Be4In5Ir3S16 (space group R-3m) by r²SCANh -> conventional cell volume (hexagonal axes) 1539 Å³, number of formula units Z 3